Compound	Symmetry	Theory	Elastic constant C46 [GPa]
monoclinic As₄Hf₃Pd₄	Pm, monoclinic	DFT-r2SCAN	-0.1